Calculated properties

We ran PET-OMat, quasi-harmonic to first order, at constant pressure, on a structure that the potential relaxed and DFT didn't on tetragonal Ni4LiO5 in I4/m and found that its heat capacity at constant pressure at 300 K by a learned potential is 214 J/(mol K).
When trigonal LuSr2RbSi2O8 in P-3 is calculated with a learned potential, quasi-harmonic to first order, at constant pressure, on a structure that the potential relaxed and DFT didn't, the heat capacity at constant pressure at 300 K by a learned potential is 263 J/(mol K).
We ran a learned potential, quasi-harmonic to first order, at constant pressure, on a structure that the potential relaxed and DFT didn't on hexagonal Zn3CdPdPr in P-6m2 and found that its heat capacity at constant pressure at 300 K by a learned potential is 149.4 J/(mol K).
When orthorhombic V5B3C in Cmcm is calculated with a learned potential, quasi-harmonic to first order, at constant pressure, on a structure that the potential relaxed and DFT didn't, the heat capacity at constant pressure at 300 K by a learned potential is 156.6 J/(mol K).
We ran PET-MAD, quasi-harmonic to first order, at constant pressure (on a structure that the potential relaxed and DFT didn't) on ThTiO4 in I41/amd and found that its heat capacity at constant pressure at 300 K by a learned potential is 118.8 J/(mol K).
We ran a learned potential, quasi-harmonic to first order, at constant pressure, on a structure that the potential relaxed and DFT didn't on trigonal In3Ni2 in P-3m1 and found that its heat capacity at constant pressure at 300 K by a learned potential is 122.5 J/(mol K).
When orthorhombic Zn2BaGe2O7 in Cmcm is calculated with a learned potential, quasi-harmonic to first order, at constant pressure, on a structure that the potential relaxed and DFT didn't, the heat capacity at constant pressure at 300 K by a learned potential is 227 J/(mol K).
When orthorhombic SiP2 in Pmc2_1 is calculated with a learned potential, quasi-harmonic to first order, at constant pressure, on a structure that the potential relaxed and DFT didn't, the heat capacity at constant pressure at 300 K by a learned potential is 60.3 J/(mol K).
We ran a learned potential, quasi-harmonic to first order, at constant pressure, on a structure that the potential relaxed and DFT didn't on tetragonal V8O in P4_2/mnm and found that its heat capacity at constant pressure at 300 K by a learned potential is 197.1 J/(mol K).
We ran a learned potential, quasi-harmonic to first order, at constant pressure, on a structure that the potential relaxed and DFT didn't on cubic SnPdY in F-43m and found that its heat capacity at constant pressure at 300 K by a learned potential is 74.1 J/(mol K).
We ran PET-OMAD, quasi-harmonic to first order, at constant pressure (on a structure that the potential relaxed and DFT didn't) on orthorhombic ZrSc in Pmma and found that its heat capacity at constant pressure at 300 K by a learned potential is 48.0 J/(mol K).
We ran a learned potential, quasi-harmonic to first order, at constant pressure, on a structure that the potential relaxed and DFT didn't on rhombohedral CrLaF6 in R-3 and found that its heat capacity at constant pressure at 300 K by a learned potential is 170.4 J/(mol K).
When TiTa4C5 in I4/m is calculated with PET-OMAD, quasi-harmonic to first order, at constant pressure, on a structure that the potential relaxed and DFT didn't, the heat capacity at constant pressure at 300 K by a learned potential is 184 J/(mol K).
When hexagonal Mo3Cs2As3 in P-6m2 is calculated with a learned potential, quasi-harmonic to first order, at constant pressure, on a structure that the potential relaxed and DFT didn't, the heat capacity at constant pressure at 300 K by a learned potential is 193.6 J/(mol K).
We ran a learned potential, quasi-harmonic to first order, at constant pressure, on a structure that the potential relaxed and DFT didn't on rhombohedral BiLiF6 in R-3 and found that its heat capacity at constant pressure at 300 K by a learned potential is 172.8 J/(mol K).
When cubic Cu3Y3Sb4 in I-43d is calculated with a learned potential, quasi-harmonic to first order, at constant pressure, on a structure that the potential relaxed and DFT didn't, the heat capacity at constant pressure at 300 K by a learned potential is 244 J/(mol K).
When monoclinic V3Zn2IO12 in P2_1 is calculated with a learned potential, quasi-harmonic to first order, at constant pressure, on a structure that the potential relaxed and DFT didn't, the heat capacity at constant pressure at 300 K by a learned potential is 337 J/(mol K).
We ran PET-OMAD, quasi-harmonic to first order, at constant pressure (on a structure that the potential relaxed and DFT didn't) on rhombohedral Al2GaCoO6 in R3 and found that its heat capacity at constant pressure at 300 K by a learned potential is 173 J/(mol K).
We ran a learned potential, quasi-harmonic to first order, at constant pressure, on a structure that the potential relaxed and DFT didn't on LiNi3O4 in Pm-3m and found that its heat capacity at constant pressure at 300 K by a learned potential is 163.2 J/(mol K).
When MgPd6HgB in F-43m is calculated with a learned potential, quasi-harmonic to first order, at constant pressure, on a structure that the potential relaxed and DFT didn't, the heat capacity at constant pressure at 300 K by a learned potential is 209.7 J/(mol K).
We ran a learned potential, quasi-harmonic to first order, at constant pressure, on a structure that the potential relaxed and DFT didn't on Ir4Zn3Ge in Im-3m and found that its heat capacity at constant pressure at 300 K by a learned potential is 192.8 J/(mol K).
We ran a learned potential, quasi-harmonic to first order, at constant pressure, on a structure that the potential relaxed and DFT didn't on monoclinic Zn3Mg2Si4As9 in C2 and found that its heat capacity at constant pressure at 300 K by a learned potential is 405 J/(mol K).
We ran PET-OMAD, quasi-harmonic to first order, at constant pressure (on a structure that the potential relaxed and DFT didn't) on cubic Re2TiHf in Fm-3m and found that its heat capacity at constant pressure at 300 K by a learned potential is 95.2 J/(mol K).
We ran a learned potential, quasi-harmonic to first order, at constant pressure, on a structure that the potential relaxed and DFT didn't on monoclinic Co2LaB2 in P2_1/c and found that its heat capacity at constant pressure at 300 K by a learned potential is 101.5 J/(mol K).